Simulation summary

Conduction electrons in ordered Hf0.75Zr0.25O2 in I-42m was studied in HSE06 + SOC, where its maximum PF/τ at room temperature equals 15 ×10¹⁰ W/(m K² s), its maximum PF/τ at 600 K equals 31 ×10¹⁰ W/(m K² s) and its maximum PF/τ at 900 K equals 38 ×10¹⁰ W/(m K² s).
Holes in the valence band of ordered In0.5Al0.5Sb in P-4m2 was studied in r2SCAN + SOC (remark: The undoped crystal's own electrons and holes change the coefficient by 10 μV/K or more up to 10¹⁸ per cm³ at 900 K, and the second set's often at heavier doping and lower temperature too. Those values hang on the gap, and on giving electrons and holes the same relaxation time. r2SCAN usually makes a gap too narrow. HSE06 gives these bands a gap of 1.02 eV), where its maximum PF/τ at room temperature with a Seebeck coefficient of at least 100 μV/K in magnitude equals 4.8 ×10¹⁰ W/(m K² s) and its maximum PF/τ at 900 K with a Seebeck coefficient of at least 100 μV/K in magnitude equals 32 ×10¹⁰ W/(m K² s).
Within HSE06 + SOC, conduction electrons in TaAgCa2O6 in P2_1/m is found to have a maximum PF/τ at room temperature with a Seebeck coefficient of at least 100 μV/K in magnitude of 7.4 ×10¹⁰ W/(m K² s).
Holes in the valence band of Y4Na5Si4O16F in I-4 was studied in r2SCAN + SOC (remark: The holes are so heavy that they may hop rather than move in bands, which the calculation assumes), where its maximum PF/τ at room temperature equals 9.2 ×10¹⁰ W/(m K² s), its maximum PF/τ at 600 K equals 12 ×10¹⁰ W/(m K² s) and its maximum PF/τ at 900 K equals 12 ×10¹⁰ W/(m K² s).